Calculated properties

Task: estimate the PBEsol result for the neutral point defect $\mathrm{V_{Ge}}$ in Au2 Ba1 Ge1 Sn1 (#129) (30 atoms per supercell).
Answer: N(E) within ~0.4 eV of E$_{F}$ 0.440 states/eV per atom

Q: What does r2SCAN with HSE06 band edges give for the point defect $\mathrm{Cu_{Al}}$ in Al1 Cu1 Ge1 S4 (#82)?
A: The unpaired electron number in the q = 0 state is 2, the unpaired electron number in the q = -1 state is 1 and the unpaired electron number in the q = -2 state is 0.00.